First-principles data

Calculations on Mg4Ni2Sn5 (space group P2/m) with r²SCAN yield a D(EF) of 0.34 per eV per atom.
With HSE06, we obtain for AgMg(SO4)2 (space group P21/c) a maximum absolute site-projected moment within Ag spheres of 0.55 Bohr magnetons.
With r²SCAN with HSE06 band edges, we obtain for Cr on Bi's site in Ca2BiGaO6 (space group P21/c) a ZPL position for electron capture by a center of charge +2 of 1.59 eV, a dFC (electron capture, initial charge state +2) of 1.02 eV, a ⟨ħω⟩ (e⁻ capture, initial q = +2) of 50 meV, a lower bound to the Huang-Rhys S factor for electron capture at a centre in charge state +2 of 20.5 and a classical barrier for nonradiative electron capture in the +2 charge state of 0.08 eV.
Calculations on C13H15Cl2NO (space group P2_1) with r²SCAN+rVV10 yield a mh* along b of 1.3 m₀.